Computed values

According to r²SCANh, Zn26CrO27 (Fm-3m, cubic) has a volume of the unit cell of 2097 Å³ and a number of formula units Z of 4. According to GGA-PBEsol, Fe4CoMn4 (I4/mmm, tetragonal) has a volume of the unit cell (Z = 2) of 183.0 Å³. At the r²SCAN+U level, NpO2(SO4) (P2_1/c, monoclinic) shows a volume of the unit cell (Z = 4) of 493.8 Å³. According to r2SCAN meta-GGA, Cs2KAsO4 (P21/m) has a volume of the unit cell of 346.6 Å³ and a number of atoms in the cell of 16. At the r2SCAN meta-GGA level, MgSeS (Cm, monoclinic) shows a volume of the unit cell of 135.7 Å³ and a number of formula units Z of 2. According to GGA-PBEsol, Nb4Ag3 (P6/mmm, hexagonal) has a volume of the unit cell of 120.8 Å³ and a number of atoms in the cell of 7. According to GGA-PBE, MgSnSb2 (R3m) has a volume of the unit cell (hexagonal axes) of 428.2 Å³ and a number of atoms in the cell of 12. At the PET-OMAD-S+D3(BJ) (machine-learned potential) level, In4SeS3 (P-3m1, trigonal) shows a volume of the unit cell of 406.0 Å³ and a number of formula units Z of 2. According to r2SCAN meta-GGA, NbCrSi (Pnma, orthorhombic) has a volume of the unit cell of 176.0 Å³ and a number of formula units Z of 4. According to r2SCAN meta-GGA, Zn16Hf7WO32 (C2/m, monoclinic) has a volume of the unit cell of 1418 Å³ and a number of formula units Z of 2. At the vdW-DF3-opt2 level, wurtzite GaN (P63mc) shows a volume of the unit cell (4 atoms) of 46.13 Å³ and a volume per atom of 11.53 Å³. According to PET-OMAD-S (machine-learned potential), Sr2Mg3AsP7 (Cm, monoclinic) has a volume of the unit cell of 542.4 Å³ and a number of formula units Z of 2. According to r²SCAN+rVV10, MgAgAs-type PrNiBi has a volume of the unit cell (Z = 4) of 288.4 Å³ and a volume per atom of 24.03 Å³. According to r2SCAN meta-GGA, BiMgSiS4 (P4/nnc, tetragonal) has a volume of the unit cell (28 atoms) of 725.5 Å³. At the PBE+D3(BJ) level, W2ZrS6 (P3m1, trigonal) shows a volume of the unit cell (Z = 1) of 166.1 Å³. At the r2SCAN meta-GGA level, Ti3V3Ge5 (C2/m) shows a volume of the unit cell (Z = 4) of 649.9 Å³. According to r2SCAN meta-GGA, YB3 (Amm2) has a volume of the unit cell of 704.0 Å³, a number of formula units Z of 16 and a volume per atom of 11.00 Å³. According to r²SCAN+rVV10, MnTi2S6 (C2/m) has a volume of the unit cell (Z = 2) of 349.9 Å³. At the PET-OMat-S (machine-learned potential) level, Cu3Ti-type Cu3Sn shows a volume of the unit cell of 115.8 Å³ and a number of formula units Z of 2. At the GFN1-xTB (tight binding) level, SnSi3Ge4 (I-42m, tetragonal) shows a volume of the unit cell of 384.8 Å³ and a number of atoms in the cell of 16. At the r2SCAN meta-GGA level, Gd2HfOs6 (R-3m, rhombohedral) shows a volume of the unit cell (hexagonal axes, 54 atoms) of 948.2 Å³. At the GGA-PBEsol level, B19 MoRh (Pmma) shows a volume of the unit cell (Z = 2) of 57.06 Å³. According to MACE-MPA-0 (machine-learned potential), Hf2Zr2GeO10 (R-3m, rhombohedral) has a volume of the unit cell (hexagonal axes) of 485.9 Å³ and a number of atoms in the cell of 45. At the SevenNet-l3i5 (machine-learned potential) level, MnCN2 (P-6m2, hexagonal) shows a volume of the unit cell (8 atoms) of 94.15 Å³.